According to r²SCAN+rVV10 with HSE06 band edges, an Ag dopant on a Cd site in CdS (P63mc, no. 186) (growth environment in which the defect forms most readily, lattice site 2b (1/3, 2/3, 0.83)) (remark: further charges may be stable) has a formation energy (charge 0, Fermi level at VBM) of 0.82 eV and a formation energy (charge -1, Fermi level at VBM) of 1.78 eV.

According to r²SCAN with HSE06 band edges, Al on Ti's site in Cs3LiTi7O16 (P1) (site 1a at 0.2 0.1 0.62, in the growth that favours it most) has a formation energy (charge +1, Fermi level at VBM) of 1.15 eV, a formation energy (charge 0, Fermi level at VBM) of 1.66 eV and a formation energy (charge -1, Fermi level at VBM) of 2.71 eV.

According to r²SCAN with HSE06 band edges, As on Se's site in wurtzite BeSe (P63mc) (in the growth that favours it most) (remark: further charges may be stable) has a formation energy (charge 0, Fermi level at VBM) of 1.10 eV and a formation energy (charge -1, Fermi level at VBM) of 2.13 eV.